Computed values

Within DFT (r2SCAN), Ga2 S6 Sr3 in C2/c is found to have a field gradient Vzz (Ga) of -5.29 ×10²¹ V/m², a field gradient's asymmetry (Ga) of 0.98, a quadrupole coupling size (Ga) of 21.9 MHz and a highest NQR line (Ga) of 12.6 MHz.

Within DFT (r2SCAN), Au6 In1 Sr12 in Im-3 is found to have a field gradient Vzz (Sr) of 2.98 ×10²¹ V/m², a field gradient's asymmetry (Sr) of 0.85, a quadrupole coupling size (Sr) of 22.0 MHz, a highest NQR line (Sr) of 3.44 MHz and a field gradient Vzz (In) of 0.00 ×10²¹ V/m².

Within r²SCAN+rVV10, C13H10Br2N2 in C2/c is found to have a field gradient Vzz (N) of -8.09 ×10²¹ V/m², a field gradient's asymmetry (N) of 0.04, a quadrupole coupling size (N) of 4.00 MHz, a highest NQR line (N) of 3.04 MHz, a field gradient Vzz (Br) of 75.5 ×10²¹ V/m² and a field gradient's asymmetry (Br) of 0.08.

Within r²SCAN+U+rVV10, Cl4 In1 Mn1 Tl1 in P2$_1$/m is found to have a field gradient Vzz (In) of -2.48 ×10²¹ V/m², a field gradient's asymmetry (In) of 0.23, a quadrupole coupling size (In) of 46.3 MHz and a highest NQR line (In) of 7.69 MHz.

Within DFT (r2SCAN), B3 Sc1 Ti1 in Cmcm is found to have a field gradient Vzz (Sc) of 1.24 ×10²¹ V/m², a field gradient's asymmetry (Sc) of 0.14, a quadrupole coupling size (Sc) of 6.58 MHz, a highest NQR line (Sc) of 1.41 MHz, a field gradient Vzz (Ti) of 2.23 ×10²¹ V/m² and a field gradient's asymmetry (Ti) of 0.04.

Within r²SCAN+rVV10, Fr1 H1 Te1 in Amm2 is found to have a field gradient Vzz (H) of 3.04 ×10²¹ V/m², a field gradient's asymmetry (H) of 0.01, a quadrupole coupling size (H) of 0.210 MHz, a highest NQR line (H) of 0.158 MHz, a field gradient Vzz (Te) of 85.6 ×10²¹ V/m² and a field gradient's asymmetry (Te) of 0.00.

Within DFT (r2SCAN), Al3 La2 Mg1 Ni2 in Cm is found to have a field gradient Vzz (Mg) of 1.25 ×10²¹ V/m², a field gradient's asymmetry (Mg) of 0.32, a quadrupole coupling size (Mg) of 6.00 MHz and a highest NQR line (Mg) of 1.77 MHz.

Within r²SCAN+U, Br6 Fr2 Np1 in Fm-3m is found to have a field gradient Vzz (Fr) of 0.00 ×10²¹ V/m², a field gradient Vzz (Br) of 8.32 ×10²¹ V/m², a field gradient's asymmetry (Br) of 0.00, a quadrupole coupling size (Br) of 62.1 MHz and a highest NQR line (Br) of 31.1 MHz.

Ta1 Te6 V2 in C2/m was studied in r²SCAN+rVV10, where its field gradient Vzz (Ta) equals -18.7 ×10²¹ V/m², its field gradient's asymmetry (Ta) equals 0.15, its quadrupole coupling size (Ta) equals 1435 MHz, its highest NQR line (Ta) equals 307 MHz, its field gradient Vzz (V) equals -3.75 ×10²¹ V/m² and its field gradient's asymmetry (V) equals 0.93.

C2 Fe2 Sr1 in I4/mmm was studied in DFT (r2SCAN), where its field gradient Vzz (C) equals 1.84 ×10²¹ V/m² and its field gradient's asymmetry (C) equals 0.00.

Within r²SCAN+rVV10, Cl2 I1 In1 in C2/m is found to have a field gradient Vzz (In) of 0.98 ×10²¹ V/m², a field gradient's asymmetry (In) of 0.33, a quadrupole coupling size (In) of 18.3 MHz, a highest NQR line (In) of 3.02 MHz, a field gradient Vzz (I) of -47.5 ×10²¹ V/m² and a field gradient's asymmetry (I) of 0.34.

Within r²SCAN+rVV10, Ca1 La1 Se4 Sr2 in P2/m is found to have a field gradient Vzz (Ca) of -0.19 ×10²¹ V/m², a field gradient's asymmetry (Ca) of 0.93, a quadrupole coupling size (Ca) of 0.191 MHz, a highest NQR line (Ca) of 0.037 MHz, a field gradient Vzz (La) of 1.14 ×10²¹ V/m² and a field gradient's asymmetry (La) of 0.68.

Cu1 Ge1 Y2 in Amm2 was studied in DFT (r2SCAN), where its field gradient Vzz (Cu) equals 2.88 ×10²¹ V/m², its field gradient's asymmetry (Cu) equals 0.53, its quadrupole coupling size (Cu) equals 15.3 MHz, its highest NQR line (Cu) equals 8.00 MHz, its field gradient Vzz (Ge) equals -4.02 ×10²¹ V/m² and its field gradient's asymmetry (Ge) equals 0.16.

Within DFT (r2SCAN), Rh4 Ti1 in I4/m is found to have a field gradient Vzz (Ti) of 0.70 ×10²¹ V/m², a field gradient's asymmetry (Ti) of 0.00, a quadrupole coupling size (Ti) of 4.20 MHz, a highest NQR line (Ti) of 0.900 MHz, a field gradient Vzz (Rh) of 2.54 ×10²¹ V/m² and a field gradient's asymmetry (Rh) of 0.45.

Au3 Ba2 Zn1 in Fmmm was studied in DFT (r2SCAN), where its field gradient Vzz (Zn) equals 7.95 ×10²¹ V/m², its field gradient's asymmetry (Zn) equals 0.07, its quadrupole coupling size (Zn) equals 23.4 MHz and its highest NQR line (Zn) equals 7.03 MHz.

Within DFT (r2SCAN), Al1 Ca1 Li1 Si2 in I-4m2 is found to have a field gradient Vzz (Li) of -0.08 ×10²¹ V/m², a field gradient's asymmetry (Li) of 0.00, a quadrupole coupling size (Li) of 0.080 MHz, a highest NQR line (Li) of 0.040 MHz, a field gradient Vzz (Ca) of 1.12 ×10²¹ V/m² and a field gradient's asymmetry (Ca) of 0.00.